First-principles data

According to vdW-DF2, HfNi4Zn2Ge (P4/mmm) has a volume of the conventional unit cell (8 atoms) of 115.2 Å³.
At the PBEsol level, RuRh2Ga3 (P4/mmm) shows a conventional cell volume (Z = 1) of 80.85 Å³.
According to PBEsol, V2NbMoSi4 (Pmm2) has a unit cell volume of 111.7 Å³ and a number of atoms in the cell of 8.
According to r²SCAN+SOC, Hf4RhPd (P4/mmm) has a volume of the unit cell (Z = 1) of 113.4 Å³.
At the vdW-DF-cx level, In2B2N3As (P3m1) shows a volume of the unit cell (8 atoms) of 105.6 Å³.
According to BLYP+D3, MgZn5S6 (P3m1) has a conventional cell volume (12 atoms) of 246.7 Å³.
At the r²SCAN level, AgCuAl3 (I4mm) shows a volume of the unit cell of 150.8 Å³ and a number of atoms in the cell of 10.
According to rev-vdW-DF2, ilmenite CdSnO3 (R-3) has a conventional cell volume (hexagonal axes) of 398.8 Å³ and a number of atoms in the cell of 30.
At the r²SCANh level, K2Cd(TeO3)2 (R-3m) shows a unit cell volume (hexagonal axes, 33 atoms) of 587.4 Å³ and a volume per atom of 17.80 Å³.
At the LDA level, rutile germanium dioxide shows a volume of the conventional unit cell of 54.46 Å³ and a number of atoms in the cell of 6.
According to r²SCAN, HfCo2NiSi5 (P3m1) has a unit-cell volume (Z = 1) of 124.1 Å³.
According to PBE, RuTaO4 (Cmmm) has a unit-cell volume of 138.4 Å³ and a number of atoms in the cell of 12.
At the r²SCAN level, SrLaAlO4 (strontium lanthanum aluminate) (I4mm) shows a unit cell volume of 177.4 Å³ and a number of atoms in the cell of 14.
According to r²SCAN+D3(BJ)-ATM, TaAs (tantalum arsenide) (I4_1md) has a unit cell volume (8 atoms) of 137.6 Å³.
According to r²SCAN+rVV10, C8H7BrN4 (Pca2_1) has a unit cell volume (80 atoms) of 852.8 Å³.
At the LDA level, Na3Cl2Br (P-3m1) shows a unit cell volume (Z = 1) of 130.4 Å³ and a volume per atom of 21.73 Å³.
At the PBEsol level, LaAu (Cmcm) shows a volume of the conventional unit cell of 212.9 Å³, a number of atoms in the cell of 8 and a volume per atom of 26.61 Å³.
According to Stillinger-Weber (force field), Cd3SeTe2 (I-4m2) has a conventional cell volume of 381.6 Å³, a number of atoms in the cell of 12 and a volume per atom of 31.80 Å³.
According to r²SCAN, CoCuAu4Sn8 (P-1) has a volume of the conventional unit cell of 309.1 Å³ and a number of atoms in the cell of 14.
At the r²SCAN level, Au3ZnGa2 (P4/mmm) shows a cell volume (6 atoms) of 100.8 Å³ and a volume per atom of 16.80 Å³.
According to PBEsol, InGaSb2 (P3m1) has a volume of the conventional unit cell (4 atoms) of 125.5 Å³.
At the PBE level, Y2InAlO6 (R3) shows a cell volume (hexagonal axes) of 378.4 Å³, a number of formula units Z of 3 and a volume per atom of 12.61 Å³.
According to r²SCAN, Ag4HgGe2S7 (Cc) has a unit cell volume of 1270 Å³ and a number of atoms in the cell of 56.
At the r²SCAN+rVV10 level, KAu3S2 (P-3m1) shows a unit cell volume of 152.6 Å³, a number of formula units Z of 1 and a volume per atom of 25.44 Å³.
At the rVV10 level, TiS3 (Cmcm) shows a volume of the conventional unit cell (16 atoms) of 309.2 Å³.
At the r²SCAN level, MgMnNi2 (P4/mmm) shows a volume of the unit cell of 52.20 Å³ and a number of atoms in the cell of 4.
At the PBE level, TaWCo6 (P-6m2) shows a unit-cell volume of 94.61 Å³ and a number of formula units Z of 1.
According to PBE, Sr2MnSi3 (Pnnm) has a volume of the conventional unit cell of 550.1 Å³ and a number of atoms in the cell of 24.
At the PBE+D3(BJ) level, TaW3S8 (Cm) shows a unit cell volume (24 atoms) of 420.9 Å³ and a volume per atom of 17.54 Å³.
According to PBEsol, V2Pt3 (I4/mmm) has a cell volume (Z = 2) of 140.1 Å³.
According to r²SCAN, VPd2Zn (P4/mmm) has a volume of the unit cell of 55.64 Å³ and a number of atoms in the cell of 4.
According to EAM (force field), FeNi (R-3m) has a unit cell volume (hexagonal axes) of 67.43 Å³ and a number of formula units Z of 3.